Calculated properties

crystal & symmetry & method & remark & net moment [μB/formula unit] \\
\hline
CoRh5Zr6 & Immm & DFT-r2SCAN & - & 0.00 \\
CrRh & Pmma & DFT-r2SCAN & - & 0.00 \\
Ga2O4Sn & Ama2 & DFT-r2SCAN & - & 0.00 \\
CsHf8N16Zr4 & R-3m & DFT-PBEsol & - & 0.00 \\
FeNi4O8Y & F-43m & DFT-PBE & another spin order may be lower & 1.00 \\
CaCrO3 & C2/c & r2SCAN+U & - & 0.00 \\
LaHCl2 & P63/mmc & rev-vdW-DF2 & - & 0.00 \\
enstatite (MgO3Si) & - & DFT-r2SCAN & - & 0.00 \\
FeHfMnSi2 & I-4m2 & DFT-r2SCAN & another spin order may be lower & 3.54 \\
AsSc6Se5 & C2/m & DFT-r2SCAN & - & 0.00 \\
K2CrO4 & Pnma & r2SCAN+rVV10 & - & 0.00 \\
K2NiF4-type Ca2GeO4 & - & DFT-HSE06 & - & 0.00 \\